First-principles data

| Compound | Space group | Theory | Remark | Result |
|---|---|---|---|---|
| FeIrPt2 | Fm-3m | r2SCAN | another spin order may be lower | magnetic moment 3.27 μB/formula unit |
| MnCu2GeS2Te2 | Fmm2, no. 42 | optB88-vdW | other calculations of this phase find no net moment | net moment per formula unit 4.91 μB |
| Mn2NbTi | P4/mmm, no. 123 | r2SCAN | - | net magnetic moment per formula unit 0.62 μB |
| GdSc2Se4 | P2/m | r²SCAN+rVV10 | - | total magnetic moment per formula unit 0.00 μB |